Compound & Symmetry & Method & Result \\
\hline
Cs$_{2}$Mo$_{3}$Se$_{3}$Te$_{3}$W$_{3}$ & P-6 & vdW-DF-cx & conventional cell volume 381.2 Å³; number of atoms in the cell 14; volume per atom 27.23 Å³ \\
CuHfRuSi$_{2}$ & I-4m2 & MACE-MPA-0 (machine-learned potential) & conventional cell volume (Z = 2) 147.6 Å³ \\
F$_{8}$Mg$_{3}$Pb & Pm-3m & BLYP & conventional cell volume (12 atoms) 151.7 Å³; volume per atom 12.64 Å³ \\
BaGa$_{2}$Te$_{4}$ & Cccm & r2SCAN+D4 & conventional cell volume 987.0 Å³; number of atoms in the cell 28; volume per atom 35.25 Å³ \\